Calculated properties

| Crystal | Space group | Theory | Remark | Result |
|---|---|---|---|---|
| Ga<sub>5</sub>Al<sub>3</sub>Se<sub>5</sub>S<sub>3</sub> | P3m1 | SevenNet-l3i5+D3(BJ) (machine-learned potential) | - | cell volume V 375.1 Å³; number of formula units Z 1; volume per atom 23.44 Å³ |
| Rb<sub>3</sub>AlS<sub>3</sub> | C2/m | r²SCAN | - | unit cell volume (Z = 4) 884.2 Å³; volume per atom 31.58 Å³ |
| Na3Li3P2 | P3m1 | GGA-PBE | - | volume of the conventional unit cell 155.9 Å³; number of formula units Z 1 |
| ZrTiSe<sub>2</sub>S<sub>4</sub> | Pm | GFN1-xTB (tight binding) | doubtful: it relaxed to a cell whose proportions differ from the given one's by over 8% | unit cell volume (8 atoms) 144.3 Å³ |
| TiWC<sub>2</sub> | P6<sub>3</sub>/mmc | r²SCAN | - | cell volume V 84.24 Å³; number of formula units Z 2 |
| Hf2PdAg | Fm-3m | r²SCAN+rVV10 | - | volume of the conventional unit cell (Z = 4) 297.0 Å³ |
| Ta | Fm-3m | GGA-PBE | - | cell volume (4 atoms) 75.37 Å³ |
| Au2Ag3 | C2/m | GGA-PBEsol | - | volume of the unit cell 167.6 Å³; number of formula units Z 2 |
| CaAuSb | P63mc | r²SCAN | - | volume of the conventional unit cell (6 atoms) 150.4 Å³; volume per atom 25.06 Å³ |
| TlAl<sub>7</sub>Cr<sub>7</sub>SnSb<sub>8</sub>O<sub>48</sub> | C2 | r²SCAN+U | - | unit cell volume (Z = 2) 1482 Å³ |
| AgSn | P4/nmm | r²SCAN-L | doubtful: it relaxed to a cell whose proportions differ from the given one's by over 8% | volume of the conventional unit cell 90.78 Å³; number of formula units Z 2 |
| Al2TeS | R3m | GGA-PBEsol | - | unit cell volume (hexagonal axes) 249.0 Å³; number of formula units Z 3 |
| CuSbSeTe | C2/m | MACE-MPA-0+D3(BJ) (machine-learned potential) | - | conventional cell volume 395.5 Å³; number of atoms in the cell 16 |
| Sr<sub>2</sub>Ca<sub>2</sub>Mg<sub>2</sub>P<sub>2</sub>BiSb | Cm | rMS-RPBEl | - | unit cell volume 601.1 Å³; number of formula units Z 2; volume per atom 30.05 Å³ |
| HfPd<sub>2</sub>Ni | I4/mmm | HISS | - | unit cell volume (8 atoms) 119.0 Å³; volume per atom 14.88 Å³ |
| WGe<sub>2</sub> | I4/mmm | SevenNet-0 (machine-learned potential) | - | volume of the conventional unit cell (Z = 2) 93.07 Å³ |
| WH | P6<sub>3</sub>/mmc | r²SCAN | - | unit cell volume (Z = 2) 35.12 Å³; volume per atom 8.780 Å³ |
| InSbS3 | C2/m | PET-MAD-S 1.6+D3(BJ) (machine-learned potential) | - | unit cell volume (Z = 4) 481.1 Å³ |
| CaGa2Sn | P4/mmm | r²SCAN | - | conventional cell volume 88.86 Å³; number of atoms in the cell 4 |
| Cs7Tl6In5 | R3c | r²SCAN+rVV10 | - | unit-cell volume (hexagonal axes) 5185 Å³; number of atoms in the cell 108 |
| Ca<sub>2</sub>Au<sub>3</sub>Al<sub>4</sub>Si<sub>2</sub> | Cmmm | MACE-MPA-0 (machine-learned potential) | - | unit-cell volume (Z = 2) 438.1 Å³ |
| Hf<sub>3</sub>Nb<sub>2</sub>Se<sub>10</sub> | I4/mmm | GGA-PBEsol | - | cell volume 654.9 Å³; number of formula units Z 2 |
| ScZrN2 | P4/mmm | GGA-PBEsol | - | unit cell volume 137.6 Å³; number of formula units Z 3 |
| Co | Fm-3m | PET-OMat-S (machine-learned potential) | - | conventional cell volume (4 atoms) 43.47 Å³ |
| C<sub>2</sub>H<sub>6</sub>Mg | P2<sub>1</sub>/c | rVV10 | - | unit cell volume 307.6 Å³; number of atoms in the cell 36 |
| Ba<sub>2</sub>EuO<sub>3</sub> | R-3m | r²SCAN+rVV10 | - | unit cell volume (hexagonal axes, 18 atoms) 336.1 Å³ |
| GaN | P6<sub>3</sub>/mmc | LDA | - | cell volume 44.06 Å³; number of formula units Z 2 |
| InN | - | GGA-PBEsol | - | unit cell volume 61.91 Å³; number of formula units Z 2; volume per atom 15.48 Å³ |
| AuSbSn | R-3m | PET-OMat-S (machine-learned potential) | - | volume of the conventional unit cell (hexagonal axes) 493.9 Å³; number of atoms in the cell 18 |
| BaCoInO<sub>4</sub> | P2<sub>1</sub>/m | r²SCAN+U | - | volume of the conventional unit cell 410.5 Å³; number of formula units Z 4 |
| PdSnTe3 | Pnma | r²SCAN+rVV10 | - | unit-cell volume (20 atoms) 554.4 Å³ |
| NbSi2 | Cmcm | PET-OMAD-S (machine-learned potential) | - | unit-cell volume (12 atoms) 175.6 Å³ |